Calculations on tetragonal PtCoFe2 in I4/mmm with EAM (force field) yield a volume of the unit cell of 95.16 Å³ and a number of atoms in the cell of 8.
Calculations on MgCd3O4 in Pmmm with PET-OMat-S (machine-learned potential) yield a unit-cell volume of 102.3 Å³, a number of atoms in the cell of 8 and a volume per atom of 12.79 Å³.
Calculations on orthorhombic Zn3PdLa2 in Pmm2 with r2SCAN yield a conventional cell volume (Z = 1) of 136.4 Å³.
With PBEsol, we obtain for Ruddlesden–Popper Ti2Sr3O7 a cell volume of 306.5 Å³, a number of atoms in the cell of 24 and a volume per atom of 12.77 Å³.